First-principles data

We ran r2SCAN on LaMgAg2Au4 (space group R-3m) and found that its imaginary dielectric function ε<sub>2</sub> (interband only) at 0.5 eV is 74, its imaginary dielectric function ε<sub>2</sub> (interband only) at 0.75 eV is 49, its imaginary dielectric function ε<sub>2</sub> (interband only) at 1 eV is 38, its imaginary dielectric function ε<sub>2</sub> (interband only) at 1.25 eV is 30, its imaginary dielectric function ε<sub>2</sub> (interband only) at 1.5 eV is 28 and its imaginary dielectric function ε<sub>2</sub> (interband only) at 2 eV is 16. We ran r2SCAN on RhFeZrHf (space group F-43m) and found that its imaginary dielectric function ε<sub>2</sub> (interband only) at 3 eV is 14 and its imaginary dielectric function ε<sub>2</sub> (interband only) at 5 eV is 14. We ran r2SCAN on Cu6Au (space group R-3m) and found that its imaginary dielectric function ε<sub>2</sub> (interband only) at 3 eV is 5.8 and its imaginary dielectric function ε<sub>2</sub> (interband only) at 5 eV is 5.9. When Pt<sub>6</sub>Ca<sub>2</sub>Ge<sub>3</sub> (space group P-62m) is calculated with r2SCAN, the imaginary dielectric function ε<sub>2</sub> (interband only) at 3 eV is 14 and the imaginary dielectric function ε<sub>2</sub> (interband only) at 5 eV is 6.1. We ran r2SCAN on MoCr2Rh5 (space group I4/mmm) and found that its imaginary dielectric function ε<sub>2</sub> (interband only) at 0.5 eV is 114, its imaginary dielectric function ε<sub>2</sub> (interband only) at 0.75 eV is 88, its imaginary dielectric function ε<sub>2</sub> (interband only) at 1 eV is 78, its imaginary dielectric function ε<sub>2</sub> (interband only) at 1.25 eV is 61, its imaginary dielectric function ε<sub>2</sub> (interband only) at 1.5 eV is 47 and its imaginary dielectric function ε<sub>2</sub> (interband only) at 2 eV is 34. When ThAc<sub>2</sub>LaP<sub>4</sub> (space group P2/m) is calculated with r2SCAN+rVV10, the imaginary dielectric function ε<sub>2</sub> (interband only) at 3 eV is 6.2 and the imaginary dielectric function ε<sub>2</sub> (interband only) at 5 eV is 8.5. We ran r2SCAN on Bi<sub>2</sub>InZr<sub>6</sub> (space group P-62m) and found that its imaginary dielectric function ε<sub>2</sub> (interband only) at 3 eV is 13 and its imaginary dielectric function ε<sub>2</sub> (interband only) at 5 eV is 7.9. When Sc<sub>4</sub>AuSeS<sub>2</sub> (space group P2/m) is calculated with r2SCAN, the imaginary dielectric function ε<sub>2</sub> (interband only) at 3 eV is 3.4 and the imaginary dielectric function ε<sub>2</sub> (interband only) at 5 eV is 7.5.